| formula | symmetry | system | functional | remark | surface energy per unit area [J/m²] | experiment |
|---|---|---|---|---|---|---|
| orthorhombic Zn2Rh2B(010) surface | Cmcm, no. 63 | - | r²SCAN | - | 1.29 | - |
| hexagonal Al9Fe2Ba(10-10) surface | P6/mmm, no. 191 | outermost layer half a plane of BaAl, subsurface 2 Al | r²SCAN | - | 1.27 | - |
| orthorhombic PtY3(031) surface | Pnma, no. 62 | - | r²SCAN | - | 1.07 | - |
| tetragonal Sn2CuCoZr2(103) surface | I-42d, no. 122 | ISPIN = 1 | r²SCAN | may be polar | 1.98 | - |
| orthorhombic ordered PbS0.75Se0.25(001) surface | Pmmn, no. 59 | film 16.8 angstroms in thickness | PBEsol | - | 0.40 | - |
| tetragonal AlAgSiTe4(110) surface | I-4, no. 82 | - | r²SCAN | may be polar | 0.46 | - |
| Hg7In32CrSe24 | P1 | (1-10) surface | r2SCAN+rVV10 | - | 0.42 | - |
| TiBi2 | Fddd | (111) surface | r²SCAN | - | 0.59 | - |
| monoclinic indium niobate(010) surface | - | film 5.8 angstroms in thickness | MACE-MPA-0 (machine-learned potential) | - | 0.72 | - |
| beta-tridymite silica(0001) surface | - | - | r²SCAN | - | 1.77 | SiO2 (phase not stated): mean surface energy 0.287 J/m² |
| triclinic CsPO2S(001) surface | P-1, no. 2 | outermost layer S, subsurface Cs | r2SCAN+rVV10 | - | 0.20 | - |
| tetragonal SnSrRb2Te4(001) surface | I-42m, no. 121 | film 19.9 angstroms in thickness | SevenNet-0 (machine-learned potential) | - | 0.28 | - |
| orthorhombic Pt3MoSi4(100) surface | Pnma, no. 62 | outermost layer 0.5 Pt (out of MoPt3), subsurface 0.5 Si (out of 2 Si), 1.5 Si (out of 2 Si), MoPt2.5 (out of MoPt3) and 2 Si | r²SCAN | - | 2.10 | - |
| orthorhombic bismuth selenide(100) surface | - | outermost layer Se, subsurface Bi | r2SCAN+rVV10 | - | 0.26 | - |
| tetragonal Ag5Au(110) surface | P4/mmm, no. 123 | film 8.2 angstroms in thickness | TM | doubtful: it includes the strain energy of another functional's geometry | 1.34 | - |
| orthorhombic ZnNdCsTe3(130) surface | Cmcm, no. 63 | - | r²SCAN | - | 0.25 | - |
| defect chalcopyrite zinc aluminum telluride(102) surface | - | - | r2SCAN+rVV10 | - | 0.57 | - |
| BaCaSb | P4/nmm | (100) surface, 4.9 Å film | vdW-DF3-opt1 | - | 0.49 | - |
| cubic ZrLa3O(111) surface | Pm-3m, no. 221 | - | PBEsol | - | 1.12 | - |
| hexagonal InMgY(21-31) surface | P-62m, no. 189 | - | r²SCAN | - | 1.16 | - |
| Ni2AuCu8 | C2/m | (001) surface, 16.5 Å film | MACE-MPA-0 (machine-learned potential) | - | 1.90 | - |
| Pd8Sn2Ge | P4/mmm | (113) surface | r²SCAN | - | 1.31 | - |
| BaMg2(PO4)2 | R-3 | (01-15) surface, ending in O over O | r²SCAN | - | 0.88 | - |
| cubic AuPd4La(111) surface | F-43m, no. 216 | - | r²SCAN | - | 1.25 | - |